{"formula": "Ca3HfZr2N6 (calcium hafnium zirconium nitride)", "sg": "#12", "case": "missing N atom (v(N)), on the 4i (0.17, 0, 0.06) site", "xc": "r²SCAN with HSE06 band edges", "remark": "further charges may be stable", "luminescence band width at room temperature for capture of an electron by the defect with charge +3 [eV]": 0.43}
{"formula": "Mn3Cr(PO4)6", "sg": "#146", "xc": "r²SCAN+U shifted to the HSE06 gap", "n(E ⊥ c) at 589 nm": 1.40, "refractive index along the c axis at 589 nm": 1.49}
{"formula": "ScInS3 (scandium indium sulfide)", "sg": "#36", "case": "missing S atom (v(S)), crystallographic site 4a located at 0, 0.27, 0.27", "xc": "DD-RSH-CAM", "remark": "further charges may be stable", "transition level (2+/0) above E_v [eV]": 1.67, "transition level (2+/0) below E_c [eV]": 1.54}
{"formula": "OsBr6Cl2", "sg": "#14", "xc": "r²SCAN+rVV10", "absolute local spin moment on Os including SOC [Bohr magnetons]": 0.99, "absolute local spin moment on Cl including SOC [Bohr magnetons]": 0.16}